DFT results

Calculations on BaLu2O4 (Pnma) with DFT-r2SCAN yield a conventional cell volume (Z = 4) of 416.4 Å³.
With revPBE, we obtain for Ba2TiPbO6 (Fm-3m, #225) a unit cell volume of 594.8 Å³ and a number of atoms in the cell of 40.
Calculations on MgZnSn2O6 (R3, #146) with SevenNet-0+D3(BJ) (machine-learned potential) yield a volume of the unit cell (hexagonal axes) of 347.1 Å³, a number of atoms in the cell of 30 and a volume per atom of 11.57 Å³.
Calculations on rocksalt tin arsenide (Fm-3m, #225) with DFT (LDA) yield a cell volume (8 atoms) of 181.9 Å³.